DFT results

* Y5HfRh6 [Immm]: r²SCAN Re ε_r at 633 nm wavelength -3.8, imaginary relative permittivity (2nk) at 633 nm 10
* Co2PdTa4S12 [C2/m]: r2SCAN+rVV10 cobalt 3d density of states at the Fermi energy per eV per cobalt atom 0.043, palladium 4d density of states at the Fermi energy per eV per palladium atom 0.004, tantalum 5d density of states at the Fermi energy per eV per tantalum atom 0.048, sulfur 3p density of states at the Fermi energy per eV per sulfur atom 0.022